K2MnP2O7 (P2_1/c) / r2SCAN+U / mean Bader basin volume (K) 18.5 Å³ / mean Bader basin volume (Mn) 10.2 Å³ / mean Bader basin volume (P) 2.9 Å³ / mean Bader basin volume (O) 15.6 Å³
hexagonal Sb2Te (P-3m1), uniaxial [1-100] strain of -1.6% / rVV10 / density of states within about 0.2 eV of the Fermi level 0.068 states/eV per atom / energy relative to the unstrained cell 1.318 meV/atom / uniaxial stress, positive in tension -0.724 GPa
MnV2TeO7 (P-1) / r2SCAN+U / magnetic moment 0.64 μB/atom
C6H4N2O4 (P2_1/c) / r2SCAN+rVV10 / elastic constant (C11) 25.4 GPa / elastic constant (C12) 15.5 GPa / elastic constant (C13) 14.3 GPa / elastic constant (C22) 21.8 GPa / elastic constant (C23) 12.6 GPa / elastic constant (C33) 17.2 GPa
Cr2Ni3Ir3 (Fmmm) / DFT-r2SCAN / density of states within about 0.2 eV of the Fermi level 1.039 states/eV per atom / spin polarisation near the Fermi level 55.87 % / largest spin moment on one atom 2.552 μB
Rb3ScCr2S6 (C2/m) / DFT-r2SCAN / magnetisation 0.26 T
Lu5Ru2O12 (C2/m) / DFT-r2SCAN / mean Bader basin volume (Lu) 11.9 Å³ / mean Bader basin volume (Ru) 9.7 Å³ / mean Bader basin volume (O) 13.0 Å³
ZrCo3B (Pm-3m) / DFT-r2SCAN / field gradient Vzz (Zr) 2.13 ×10²¹ V/m² / field gradient's asymmetry (Zr) 0.00 / quadrupole coupling size (Zr) 9.05 MHz / highest NQR line (Zr) 2.71 MHz / field gradient Vzz (Co) -1.75 ×10²¹ V/m² / field gradient's asymmetry (Co) 0.68